* Ag1 Co4 Ti5 (No. 123): DFT (r2SCAN) second-order elastic constant C11 246 GPa, second-order elastic constant C12 85.1 GPa, second-order elastic constant C13 112 GPa, second-order elastic constant C33 208 GPa, second-order elastic constant C44 77.8 GPa, second-order elastic constant C66 73.9 GPa
* Co2 Mg1 Ni1 O6 (No. 2): r2SCAN+U second-order elastic constant C11 336 GPa, second-order elastic constant C12 51.9 GPa, second-order elastic constant C13 57.5 GPa, second-order elastic constant C22 150 GPa, second-order elastic constant C23 70.9 GPa, second-order elastic constant C33 232 GPa